At the DFT (r2SCAN) level, rhombohedral CoRu3Sb9Te3(10-11) surface (R3) (no spin) (remark: may be polar) shows a γ_surf of 0.86 J/m².
At the DFT (r2SCAN) level, tetragonal MnCoAl(100) surface (P4_2/mnm) shows a γ_surf of 2.04 J/m².
According to DFT (PBEsol), the (010) surface of Pb3SeTe2 (C2/c) (20.2 Å film) has a γ_surf of 0.38 J/m².
According to hybrid DFT (HSE06), orthorhombic FePd6Au5(010) surface (Cmmm) (11.9 Å film) (remark: doubtful: it includes the strain energy of another functional's geometry) has a γ_surf of 1.18 J/m².
At the MACE-MPA-0 (machine-learned potential) level, monoclinic TaPt2Se3Te3(010) surface (Cm) (7.7 Å film) shows a γ_surf of 0.44 J/m².
At the DFT (r2SCAN) level, tetragonal Ca7PtTa16O48(112) surface (I4/mmm) shows a γ_surf of 1.28 J/m².
At the DFT (r2SCAN) level, triclinic La2MgGeO6(101) surface (P-1) shows a γ_surf of 1.31 J/m².
At the DFT (r2SCAN) level, orthorhombic Co3In2Sn2(101) surface (Immm) shows a γ_surf of 0.97 J/m².
According to DFT (r2SCAN), tetragonal TiAuGa2(111) surface (P4/mmm) (terminated by TiAuGa2 over TiAuGa2) has a γ_surf of 1.26 J/m².
At the r2SCAN+rVV10 level, tetragonal CuPN2(101) surface (I-42d) (remark: may be polar) shows a γ_surf of 2.04 J/m².
According to DFT (r2SCAN), tetragonal Pt3Sn5Ge(101) surface (I-4m2) has a γ_surf of 0.65 J/m².
At the DFT (r2SCAN) level, the (101) surface of AgZn2BO4 (I-4) (remark: may be polar) shows a γ_surf of 0.84 J/m².
According to DFT (r2SCAN), triclinic Li8Al16Nb5V3N32(103) surface (P1) (remark: may be polar) has a γ_surf of 1.97 J/m².
At the DFT (PBEsol) level, monoclinic LiBaGaP2(110) surface (C2/m) (7.6 Å film) shows a γ_surf of 0.96 J/m².
At the hybrid DFT (HSE06) level, orthorhombic Mn2Pt5Zn(100) surface (Pbam) (10.9 Å film) (remark: doubtful: it includes the strain energy of another functional's geometry) shows a γ_surf of 2.02 J/m².
According to DFT (r2SCAN), orthorhombic MoCoB(013) surface (Pnma) (no spin) has a γ_surf of 3.53 J/m².
According to DFT (r2SCAN), the (100) surface of In2Sn3S7 (P21/m) (ending in S over SnS) has a γ_surf of 0.24 J/m².
According to r2SCAN+SOC, the (100) surface of LaRuGe (P4/nmm) (17.2 Å film) (remark: doubtful: it includes the strain energy of another functional's geometry) has a γ_surf of 1.19 J/m².
According to DFT (r2SCAN), a (203)-oriented surface of Hg-1212 (Hg1212) (remark: may be polar) has a γ_surf of 0.88 J/m².
According to DFT (r2SCAN), the (001) surface of TmAl2Ge2 (P4/nmm) has a γ_surf of 0.82 J/m².
According to DFT (LDA), cubic TiFeCoSn(110) surface (F-43m) (8.5 Å film) (remark: doubtful: it includes the strain energy of another functional's geometry) has a γ_surf of 2.36 J/m².
According to DFT (LDA), the (10-11) surface of Mn2Te3 (P63/mcm) (6.1 Å film) (remark: doubtful: it includes the strain energy of another functional's geometry) has a γ_surf of 0.65 J/m².
At the DFT (r2SCAN) level, trigonal CrTa2S6(10-12) surface (P-31m) shows a γ_surf of 0.37 J/m².
At the DFT (r2SCAN) level, the (001) surface of CaAg2 (Imma) (ending in Ca over 2 Ag) shows a γ_surf of 0.90 J/m².